DFT results

According to r²SCAN, RbKOsF6 [P312, No. 149] has a magnetic polarization J of 0.13 T.

According to r²SCAN+rVV10, a randomly substituted solid solution of Cd0.625Zn0.375GeAs2 [I-42d, No. 122] has a ΔEf of -0.16 eV atom⁻¹.

At the r²SCAN level, VCr4Al [P4/mmm, No. 123] shows an unscreened free-electron (Drude) plasma energy of 3.54 eV, a minimum Drude plasma frequency over polarization directions of 2.70 eV, a lowest plasmon frequency of 16.85 eV, a solar absorptivity of the opaque material of 48 %, a daylight transmission at 10 nm thickness of 18 % and a width of the photon-energy range with hyperbolic dispersion of 0.00 eV.

At the SG4 level, Hf2ZrRh [P4/mmm, No. 123] (remark: without LO-TO splitting) shows a highest optical phonon frequency at Γ of 188 1/cm.

At the Boltzmann equation in PET-MAD, on a structure that the potential relaxed and DFT didn't level, Ru2GeSi [P21] (temperature: 300) shows a directionally averaged lattice contribution to the thermal conductivity at 300 K (MLFF + BTE) of 6.55 W/(m·K), a lattice thermal conductivity along the most conductive direction at 300 K from the Boltzmann transport equation with a machine-learned potential of 6.72 W/(m·K), a smallest principal value of the MLIP-based BTE lattice thermal conductivity tensor at 300 K of 6.22 W/(m·K), a max/min LTC anisotropy at 300 K (MLIP-BTE) of 1.08, an average isotopically pure lattice thermal conductivity at 300 K (BTE, machine-learning potential) of 6.69 W/(m·K) and an average phonon broadening relative to mode frequency at 300 K from the BTE with a machine-learning force field of 1.20 %.

According to mBJ, cubic perovskite thallium manganese fluoride (-2% uniaxial strain along [001]) (remark: doubtful) has a hole effective mass (harmonic mean over directions) of 4.638 m0.

According to r²SCAN+rVV10 with HSE06 band edges, the point defect V_Cu in AgCu2TaSe4 [P-42m, No. 111] (in the growth that favours it most) has an E_form (EF at midgap) of 0.07 eV.

According to r²SCAN+rVV10, Ba7BiSb2O2 [I4/mmm] has a Ba 5p orbital occupancy per atom of 5.9, a DOS-weighted average of E − EF over occupied Ba 5p states of -14.79 eV, a Bi 6s orbital occupancy per atom of 1.8, a DOS-weighted average of E − EF over occupied Bi 6s states of -11.06 eV, a Bi 6p orbital occupancy per atom of 4.8 and a DOS-weighted average of E − EF over occupied Bi 6p states of -2.65 eV.

At the r²SCAN+rVV10 level, NdBrF2 [R-3m] (remark: 4f levels left out) shows a convex hull distance ΔE_hull of 0.0 meV atom⁻¹ and a calculated density of 5.73 g cm⁻³.

According to r²SCAN+rVV10 with HSE06 band edges, the point defect S_F in Sb2F7 [P21/m, No. 11] (site 2e at 0.34 0.25 0.62) (remark: further charges may be stable) has a ZPL position for electron capture by a center of charge 0 of 2.94 eV, an E_rel (e⁻ capture at q = 0) of 1.10 eV, a mean phonon energy of the q → q − 1 electron-capture transition with q = 0 of 56 meV, a lower-bound Huang-Rhys factor for capture of an electron by the defect with charge 0 of 19.7 and a PL peak position for radiative electron capture by the 0 charge state of 1.84 eV.

At the MS2 level, TaCu3 [P-6m2] shows a V/N of 13.3 Å^3/atom.

According to r²SCAN, Hf6InGa [P4/mmm] has a total DOS at the Fermi energy calculated with SOC of 0.71 per eV per atom.

At the PBEsol level, Pt2BiSbAs2 [P21, No. 4] shows a density of states within about 0.4 eV of the Fermi energy of 0.194 states/eV per atom and an energy of mixing ΔE_mix (reference states: PtSbAs and PtBiAs, both in space group P213) of 7.383 meV atom⁻¹.

At the ensemble Monte Carlo (on r²SCAN's valleys corrected by HSE06) level, SrIn2O4 [Fd-3m] (bands: hse06, direction: fastest, kelvin: 300, field: 300, length: 50) (remark: still rising where the simulation ends) shows a maximum electron drift velocity of 2.28 10⁷ cm/s.

At the r²SCAN level, LaPd6Sb4 [P-6m2, No. 187] shows a V/N of 19.8 Å^3/atom.

According to r²SCAN, Sr2Pt2Ga [C2/c, No. 15] has a stiffness matrix element C11 of 122 GPa, a stiffness matrix element C12 of 50.6 GPa, a stiffness matrix element C13 of 60.7 GPa, a stiffness matrix element C22 of 105 GPa, a stiffness matrix element C23 of 48.9 GPa and a stiffness matrix element C33 of 117 GPa.

At the r²SCAN level, a (100) slab of Sr2IrO5 [Pnma, No. 62] (top layer half a plane of O, then Sr, O and SrIrO2) shows a sphere-integrated magnetic moment of the topmost iridium atoms of 0.99 μ_B.

According to r²SCAN, YbPd2Si [Pnma] has a 5d-projected local density of states at the Fermi level per eV per ytterbium atom of 0.40, a 4f-projected local density of states at the Fermi level per eV per ytterbium atom of 4.14, a 4d-projected local density of states at the Fermi level per eV per palladium atom of 0.20 and a 3p-projected local density of states at the Fermi level per eV per silicon atom of 0.40.

According to r²SCAN+rVV10, Ag2Ga2Te3Se [C2, No. 5] has a shear modulus G of 17 GPa and a tensile modulus of 46 GPa.

At the r²SCAN level, Ni2In3 [P-3m1, No. 164] shows a lowest ω_opt(Γ) (< 0 if imaginary) of 112.2 1/cm, a phonon-induced electrical resistivity parallel to the basal plane at 300 K of 6.321 μΩ-cm, a 300 K lattice-scattering resistivity along c of 9.432 μΩ-cm, a λe-ph of 0.158 and an electron mean free path λ (300 K) of 22.06 nm.

At the r²SCAN level, YIr2GeSi [P4/nmm] (remark: metallic, and in good metals electrons carry most of the heat) shows a K/G of 2.76, a longitudinal wave velocity of 4.97 km/s, a S-wave velocity VS of 2.46 km/s, an average sound velocity of 2.76 km/s, a Debye temperature TD of 319 K and a minimal lattice thermal conductivity (k_min) of 0.83 W/(m·K).

At the r²SCAN level, PaCuGe [P-6m2] shows a L* (CIELAB colour) of 76, an a* (CIELAB colour) of 6, a CIE b* of 5 and a chroma (C*ab) of 8.

According to r²SCAN with HSE06 band edges, the point defect Hg_Zn in HgZn2S3 [Fdd2, No. 43] (site 8a at 0 0 0.5, in the growth that favours it most) has an E_form (EF at midgap) of 0.10 eV.

At the r²SCAN+rVV10 level, a film of palmierite-type barium orthovanadate (01-12) on cubic Li2AgSb (110) shows a work of separation (WoS) of 0.755 J m⁻², a shortest nearest-neighbor distance across the interface of 1.85 Å and an interface dipole (ID) of -1.93 eV.